Simulation summary

We ran r2SCAN+rVV10 with HSE06 band edges on a film of zinc-blende AlSb(110) on orthorhombic ScAlN2(110) [wurtzite (10-10)] and found that its valence offset (film less substrate) is 2.43 eV and its conduction offset (film less substrate) is -0.22 eV.

We ran r2SCAN+rVV10 with HSE06 band edges on monoclinic CuAl(001) on top of tetragonal CaHCl(001) (remark: this method failed a lab check: a barrier's change between two metals on one substrate) and found that its electron barrier is 1.26 eV and its hole barrier is 3.66 eV.